r2SCANh predicts that Ag16Al15SbSe8S24 (P1) has a unit cell volume of 1423 Å³ and a number of formula units Z of 1.
r²SCAN gives Ag6TeO6 (R-3) a cell volume V (hexagonal axes) of 557.3 Å³ and a number of atoms in the cell of 39.
r2SCAN+rVV10 gives Ti2NiRhSb2 (R3m) a unit cell volume (hexagonal axes) of 323.8 Å³, a number of atoms in the cell of 18 and a volume per atom of 17.99 Å³.
r²SCAN predicts that W3Mo (Cmcm) has a cell volume V (16 atoms) of 253.4 Å³ and a volume per atom of 15.84 Å³.
PET-MAD-S 1.6 (machine-learned potential) gives SnPb6S3Te4 (Cm) a cell volume of 907.7 Å³ and a number of atoms in the cell of 28.
r²SCAN gives Sr7CoRh2 (Cmc21) a unit-cell volume of 1414 Å³, a number of atoms in the cell of 40 and a volume per atom of 35.35 Å³.
RPBE predicts that Ru4PbSi3 (R3) has a cell volume V (hexagonal axes) of 363.7 Å³ and a number of atoms in the cell of 24.
GGA-PBEsol gives La2IrPd (P4/mmm) a unit cell volume (4 atoms) of 91.69 Å³.